compound	space group	functional	result
TiMnAs	Pnma	DFT-r2SCAN	V/N 15 Å^3/atom
MgHgSeTe	P3m1	TASK	average electron effective mass 0.11 m_0